First-principles data

ZnPd6Ni (No. 123); r2SCAN meta-GGA; saturation magnetization: 0.22 T
Pt6CoHf (No. 123); r2SCAN meta-GGA; saturation magnetization: 0.30 T; Fermi-level spin polarization: -9 %
Ni2MnGeO6 (R3); r2SCAN+U; saturation magnetization: 0.12 T
LaMnCuGe2 (I-4m2); r2SCAN meta-GGA; saturation magnetization: 0.49 T; Fermi-level spin polarization: -34 %
IrCo7 (No. 225); r2SCAN meta-GGA; saturation magnetization: 1.80 T; Fermi-level spin polarization: -50 %
CrMnCdS4 (No. 74); r2SCAN meta-GGA; saturation magnetization: 0.59 T; Fermi-level spin polarization: 100 %
Rb2NpIr3O12 (R-3m); r2SCAN meta-GGA; saturation magnetization: 0.021 T; Fermi-level spin polarization: 10 %
UCd2Na3O6 (No. 12); r2SCAN+U; saturation magnetization: 0.073 T